Calculated properties

RbTaSi3O9 in P-6c2, hexagonal by r2SCAN => magnitude of the Ta quadrupole coupling constant 552 MHz, highest Ta NQR frequency 118 MHz, electric field gradient (EFG) Vzz at silicon nuclei 2.16 ×10²¹ V/m², asymmetry parameter of the electric field gradient at Si 0.17